Calculated properties

formula, space group, theory, result
ordered W₀.₅Mo₀.₅B, Amm2, r²SCAN, unscreened free-carrier plasma energy ħω_p 7.06 eV; lowest bare plasma energy over all polarisations 6.32 eV; ħω of the lowest plasmon 8.91 eV; plasmonic FOM (−Re ε/Im ε) at 633 nm 0.50; αs (opaque sample) 34 %; visible light transmission (VLT) through a 10 nm film 22 %
SrCaAgGa, F-43m, r²SCAN, unscreened free-carrier plasma energy ħω_p 4.79 eV; ħω of the lowest plasmon 10.72 eV; plasmonic FOM (−Re ε/Im ε) at 633 nm 0.08; αs (opaque sample) 37 %; visible light transmission (VLT) through a 10 nm film 38 %; average interband ε₂ between 800 and 2500 nm 19